Task: estimate the r²SCAN result for the Mo-Cu-Zn-Ga compound Mo2CuZn2Ga (space group C2/m).
Answer: unit cell volume 162.5 Å³ and number of atoms in the cell 12

Task: estimate the PET-OMAD-S (machine-learned potential) result for Na2Zn3Te4 (sodium zinc telluride) (space group P-43m).
Answer: unit cell volume 266.1 Å³, number of atoms in the cell 9 and volume per atom 29.57 Å³